{"formula": "Ni5Pd2Pt2", "sg": "C2/m, no. 12", "xc": "r²SCAN", "unsigned on-site spin magnetic moment (Ni, w/ SOC) [μ_B]": 0.96, "unsigned on-site spin magnetic moment (Pd, w/ SOC) [μ_B]": 0.29, "unsigned on-site spin magnetic moment (Pt, w/ SOC) [μ_B]": 0.35, "net spin magnetic moment including spin–orbit interaction [μB per formula unit]": 5.67}
{"formula": "Tl3InCr2Se6", "sg": "C2/m, no. 12", "xc": "r2SCAN+rVV10", "unsigned on-site spin magnetic moment (Cr, w/ SOC) [μ_B]": 2.97, "net spin magnetic moment including spin–orbit interaction [μB per formula unit]": 6.00}
{"formula": "Rb2Ce2PaSe6", "sg": "C2/m, no. 12", "xc": "r2SCAN+rVV10", "unsigned on-site spin magnetic moment (Ce, w/ SOC) [μ_B]": 1.00, "unsigned on-site spin magnetic moment (Pa, w/ SOC) [μ_B]": 0.86, "net spin magnetic moment including spin–orbit interaction [μB per formula unit]": 2.91}
{"formula": "Hf6Co5Pt", "sg": "Cmmm", "xc": "r²SCAN", "unsigned on-site spin magnetic moment (Co, w/ SOC) [μ_B]": 1.56, "unsigned on-site spin magnetic moment (Pt, w/ SOC) [μ_B]": 0.16, "net spin magnetic moment including spin–orbit interaction [μB per formula unit]": 6.25}
{"formula": "Hg2CrF8", "sg": "C2/m, no. 12", "xc": "r2SCAN+U+rVV10", "unsigned on-site spin magnetic moment (Cr, w/ SOC) [μ_B]": 1.64, "net spin magnetic moment including spin–orbit interaction [μB per formula unit]": 2.00}
{"formula": "CuWO4", "sg": "P-1, no. 2", "xc": "r2SCAN+U", "unsigned on-site spin magnetic moment (Cu, w/ SOC) [μ_B]": 0.71}
{"formula": "CeAl2AmO6", "sg": "Imm2", "xc": "r2SCAN+U", "unsigned on-site spin magnetic moment (Ce, w/ SOC) [μ_B]": 0.89, "unsigned on-site spin magnetic moment (Am, w/ SOC) [μ_B]": 5.39, "net spin magnetic moment including spin–orbit interaction [μB per formula unit]": 6.84}
{"formula": "Ag4MgMo2Te8O24", "sg": "P1", "xc": "r2SCAN+U", "unsigned on-site spin magnetic moment (Mo, w/ SOC) [μ_B]": 0.43}